Task: estimate the LDA+SOC result for MgIrZn₂ [P4/mmm, #123].
Answer: conventional cell volume (Z = 1) 55.64 Å³ and volume per atom 13.91 Å³

Task: estimate the HSEsol result for In₄Se₃S₂ [C2/m, #12].
Answer: cell volume (Z = 2) 432.4 Å³ and volume per atom 24.02 Å³